Simulation summary

MnGeOSe in P21/c
functional: DFT-r2SCAN
energy separation to the next valence band of the same spin: 0.00 eV

NaMnSb in P4/nmm
functional: DFT-r2SCAN
energy separation to the next valence band of the same spin: 0.00 eV

nickel cobalt pyrophosphate in C2
functional: r2SCAN+U
energy separation to the next valence band of the same spin: 0.04 eV

KCmSe2 in R-3m
functional: r2SCAN+rVV10
energy separation to the next valence band of the same spin: 0.00 eV

NaCeP2O7 in Pnma
functional: r2SCAN+U
energy separation to the next valence band of the same spin: 0.00 eV
ΔE to VB top of opposite spin: 2.36 eV

TlRuH2Cl8 in P-1
functional: r2SCAN+rVV10
energy separation to the next valence band of the same spin: 0.34 eV

Sr2PuO4 in Pbam
functional: DFT-r2SCAN
energy separation to the next valence band of the same spin: 0.00 eV

Li6NiH8 in Fm-3m
functional: DFT-r2SCAN
energy separation to the next valence band of the same spin: 1.10 eV

C20H40Cl2CoN8O6 in P-1
functional: r2SCAN+rVV10
energy separation to the next valence band of the same spin: 0.20 eV
ΔE to VB top of opposite spin: 0.24 eV

Tl2PbFeBr6 in P-1
functional: r2SCAN+U+rVV10
energy separation to the next valence band of the same spin: 0.00 eV

La6CoBr10 in P-1
functional: r2SCAN+rVV10
energy separation to the next valence band of the same spin: 0.20 eV

Li2LaPuSe4 in P2/m
functional: r2SCAN+rVV10
energy separation to the next valence band of the same spin: 0.00 eV

Tl4YNp3S8 in R-3m
functional: r2SCAN+rVV10
energy separation to the next valence band of the same spin: 0.00 eV

MnSeO4 in Pmn21
functional: r2SCAN+U
energy separation to the next valence band of the same spin: 0.00 eV

K3Ce3ZrS8 in R-3m
functional: r2SCAN+rVV10
energy separation to the next valence band of the same spin: 0.00 eV
ΔE to VB top of opposite spin: 0.03 eV

Ag4CoF7 in P-1
functional: r2SCAN+U
energy separation to the next valence band of the same spin: 0.00 eV

BaCa4Co2N4 in P4/ncc
functional: DFT-r2SCAN
energy separation to the next valence band of the same spin: 0.00 eV

Sr2CoN2 in C2/m
functional: DFT-r2SCAN
energy separation to the next valence band of the same spin: 0.08 eV

CsGdBeS3 in Cmcm
functional: r2SCAN+rVV10
energy separation to the next valence band of the same spin: 0.00 eV

RbLiPu2Br8 in P2/m
functional: r2SCAN+rVV10
energy separation to the next valence band of the same spin: 0.00 eV
ΔE to VB top of opposite spin: 1.38 eV

RbNa2MnS4 in I-42m
functional: r2SCAN+rVV10
energy separation to the next valence band of the same spin: 0.06 eV

Ac4NiAl3O12 in I4/mmm
functional: r2SCAN+U
energy separation to the next valence band of the same spin: 0.37 eV

Ra2Cu2CmNbO8 in P4/mmm
functional: DFT-r2SCAN
energy separation to the next valence band of the same spin: 0.16 eV

technetium tribromide in Pmmn
functional: r2SCAN+rVV10
energy separation to the next valence band of the same spin: 0.00 eV